Computed values

formula & symmetry & method & remark & total magnetic moment per formula unit [μ_B] \\
\hline
Ba4Ti8As8O3 & P4/mmm & r2SCAN meta-GGA & - & 0.00 \\
Cu$_{3}$SnTa$_{3}$O$_{11}$ & R$\bar{3}$c, No. 167 & r2SCAN+U & - & 0.00 \\
CrZn$_{3}$As$_{2}$Cl$_{2}$ & Cmm2, No. 35 & HSEsol & another spin order may be lower & 4.0 \\
FeCr$_{2}$O$_{7}$ & C2, No. 5 & PBE+U & - & 0.00 \\
NiPd3Cu2 & P-3m1 & DFT (PBEsol) & the magnetic order is undecided & 1.10 \\
Ag$_{2}$PdCl$_{4}$ & Cmce, No. 64 & r2SCAN meta-GGA & - & 0.00 \\
PbCuI3 & C2/m & r2SCAN+rVV10 & - & 0.00 \\
V$_{6}$CoGa & Pm$\bar{3}$, No. 200 & r2SCAN meta-GGA & - & 0.00 \\
SrCo$_{2}$SbN & Cmcm, No. 63 & r2SCAN meta-GGA & - & 0.00 \\
Cs$_{3}$Si$_{2}$Cl$_{11}$ & P$\bar{4}$2m, No. 111 & r2SCAN+rVV10 & - & 0.00 \\
stannite-type Cu$_{2}$MnSnS$_{4}$ & - & DFT-LDA & other calculations of this phase find no net moment & 4.70 \\
cubic GeS & Fm$\bar{3}$m, No. 225 & r2SCAN meta-GGA & - & 0.00 \\
BiAl2O3F3 & P31m, no. 157 & r2SCAN+D4 & - & 0.00 \\
CsPb & C2/c, No. 15 & r2SCAN meta-GGA & - & 0.00 \\
AgGeF3 & R3m & r2SCAN meta-GGA & - & 0.00 \\
KCu5Si3 & Cmcm & r2SCAN meta-GGA & - & 0.00 \\
TaV2C & P4/nmm & r2SCAN meta-GGA & - & 0.00 \\
Mn$_{3}$Al$_{3}$Ge & P4/nmm, No. 129 & r2SCAN meta-GGA & the magnetic order is undecided & 0.00 \\
YIn$_{15}$Te$_{8}$Se$_{16}$ & Cm, No. 8 & HSEsol & - & 0.00 \\
Y$_{2}$ThGe$_{2}$ & P4/mbm, No. 127 & r2SCAN meta-GGA & - & 0.00 \\
VCuSi & Pnma & r2SCAN meta-GGA & - & 1.8 \\
beta-MnO2 & P42/mnm & DFT (PBEsol) & - & 0.00 \\
Hf$_{2}$TiB$_{4}$N & R$\bar{3}$m, No. 166 & r2SCAN meta-GGA & - & 0.00 \\
Fe$_{3}$PtPd$_{2}$ & P4/mmm, No. 123 & LAK & - & 10.66 \\
Heusler NbCo2Al & Fm-3m & DFT (PBEsol) & - & 1.99 \\
roquesite (CuInS$_{2}$) & - & HSE06 hybrid DFT & - & 0.00 \\
Ti$_{5}$Co$_{3}$ & P4/mmm, No. 123 & MS1 & - & 2.14 \\
Rb$_{3}$CrTe$_{4}$ & I$\bar{4}$3m, No. 217 & HSE12s & another spin order may be lower & 1.00 \\
AuSnBO$_{4}$ & P2$_{1}$/c, No. 14 & r2SCAN+rVV10 & - & 0.00 \\
TaV$_{5}$C$_{3}$ & C2/m, No. 12 & r2SCAN meta-GGA & - & 0.00 \\
YCo$_{4}$B$_{4}$ & P4$_{2}$/nmc, No. 137 & r2SCAN meta-GGA & the magnetic order is undecided & 0.00 \\
Sr$_{3}$AsP & P2$_{1}$/c, No. 14 & r2SCAN meta-GGA & - & 0.00 \\